Calculated properties

Crystal; Symmetry; Functional; Remark; Result
AgAlO2; Pna21; r2SCAN+rVV10; -; "unit-cell volume 201.3 Å³; number of formula units Z 4"
tetragonal InAl2As3; I-4m2, no. 119; r2SCAN+rVV10; -; "unit-cell volume 292.6 Å³; number of atoms in the cell 12"
double perovskite Cs2AgInBr6; Fm-3m, no. 225; DFT-LDA; -; unit-cell volume (40 atoms) 1236 Å³
hexagonal Hf3BeB4C; P-6m2, no. 187; r²SCAN; -; "unit-cell volume 89.28 Å³; number of atoms in the cell 9"
monoclinic Ca3RhC4; C2/m, no. 12; r²SCAN; -; "unit-cell volume (16 atoms) 256.6 Å³; volume per atom 16.04 Å³"
rhombohedral Ba2Pd6SnB; R-3m, no. 166; r²SCAN; -; unit-cell volume (hexagonal axes, Z = 3) 616.8 Å³
trigonal Hf3Mo4S14; P312, no. 149; r2SCAN+rVV10; -; unit-cell volume (Z = 1) 437.4 Å³
Ag2Cr2SnS6; C2/c; MACE-MPA-0 (machine-learned potential); -; "unit-cell volume 994.9 Å³; number of formula units Z 4"
rhombohedral InSCl; R3m, no. 160; rev-vdW-DF2; -; "unit-cell volume (hexagonal axes, 9 atoms) 223.9 Å³; volume per atom 24.88 Å³"
trigonal IrNiCu; P3m1, no. 156; PET-OMat-S (machine-learned potential); -; "unit-cell volume 38.09 Å³; number of atoms in the cell 3"
orthorhombic MgGaAl; Pnma, no. 62; r²SCAN; -; "unit-cell volume (12 atoms) 219.4 Å³; volume per atom 18.28 Å³"
monoclinic Na3Mg2NpO6; C2/m, no. 12; r2SCAN+U; -; "unit-cell volume 283.4 Å³; number of formula units Z 2"
rhombohedral Zr6CO; R32, no. 155; r²SCAN; -; unit-cell volume (hexagonal axes, 48 atoms) 892.3 Å³
monoclinic Ba3ZnMn2O6; C2, no. 5; r²SCAN; -; "unit-cell volume 408.0 Å³; number of atoms in the cell 24"
orthorhombic Zn3Hg2S4Te; Imm2, no. 44; Stillinger-Weber (force field); -; "unit-cell volume 468.5 Å³; number of formula units Z 2"
K2LiTlCl6; Fm-3m; r2SCAN+rVV10; -; unit-cell volume (40 atoms) 1037 Å³
orthorhombic Nb12InAl3; Pmmm, no. 47; r²SCAN; -; "unit-cell volume 283.2 Å³; number of formula units Z 1"
VCrRuGa; F-43m; GGA-PBEsol; doubtful; "unit-cell volume 209.0 Å³; number of atoms in the cell 16; volume per atom 13.06 Å³"
tetragonal Rb2GaF5; P4/mmm, no. 123; r²SCAN; -; "unit-cell volume 149.8 Å³; number of atoms in the cell 8"
tetragonal CuRuTa2; P4/mmm, no. 123; r²SCAN; -; unit-cell volume (Z = 3) 183.7 Å³
tetragonal IrGe2; I4/mcm, no. 140; LAK; -; "unit-cell volume 196.1 Å³; number of atoms in the cell 12"
FeNiSi2; P21; GGA-PBE; -; "unit-cell volume 89.57 Å³; number of formula units Z 2"
trigonal Al2B2P3N; P3m1, no. 156; GGA-PBEsol; -; "unit-cell volume 105.4 Å³; number of formula units Z 1; volume per atom 13.18 Å³"
ErSi2; P6/mmm; HSEsol; -; "unit-cell volume 54.00 Å³; number of atoms in the cell 3"